Calculated properties

AlB2-type scandium diboride [P6/mmm], ε_biax = -0.8% in the (10-10) plane; r2SCAN; λ_ep 0.313; mean free path of electrons at room temperature 14.11 nm